Simulation summary

1. Cs2CuAgCrTe4 (space group Cm): r2SCAN unit cell volume (18 atoms) 571.5 Å³
2. CaFe2P2 (calcium iron phosphide) (space group I4/mmm): MACE-MPA-0 (machine-learned potential) unit cell volume (Z = 2) 147.8 Å³, volume per atom 14.78 Å³